Simulation summary

Ga$_2$IrRuY$_2$ in Pmn2$_1$ by PBE -> cell volume 230.6 Å³, number of formula units Z 2, volume per atom 19.22 Å³
TiCu4Al in Cmmm by r2SCAN -> cell volume 152.1 Å³, number of formula units Z 2
molybdenum mononitride in Cmcm by r2SCAN -> cell volume (16 atoms) 159.8 Å³, volume per atom 9.988 Å³
IrRhSc$_2$ in Fm$\bar{3}$m by r2SCAN -> cell volume (16 atoms) 264.8 Å³
CuSnH2F8 in P-1 by r2SCAN+rVV10 -> cell volume (12 atoms) 134.0 Å³
AsNp$_2$P in P4/mmm by r2SCAN -> cell volume 87.76 Å³, number of formula units Z 1, volume per atom 21.94 Å³
Hf$_3$S$_8$Ti in R$\bar{3}$m by PBEsol -> cell volume (hexagonal axes) 767.1 Å³, number of formula units Z 3, volume per atom 21.31 Å³
Cd$_2$MgSe$_3$ in P$\bar{3}$m1 by r2SCAN -> cell volume (Z = 1) 133.2 Å³
AsBi$_2$Lu$_4$P in P2/m by PET-OMat-S (machine-learned potential) -> cell volume 206.9 Å³, number of formula units Z 1
Li2VTaO6 in R3 by PBE -> cell volume (hexagonal axes, 30 atoms) 325.1 Å³, volume per atom 10.84 Å³
HgMgS$_4$Zn$_2$ in Cm by SevenNet-l3i5 (machine-learned potential) -> cell volume 360.7 Å³, number of formula units Z 2
Ti2Ru3AgAl2 in P4/mmm by r2SCAN -> cell volume 115.8 Å³, number of atoms in the cell 8